DFT results

Q: What does LDA give for Ba2CaB2Se5S (No. 1) (remark: doubtful: it includes the strain energy of another functional's geometry)?
A: The mixing energy relative to Ba2CaB2S6 and Ba2CaB2Se6 in the C2/m structure is 0.041 meV atom⁻¹.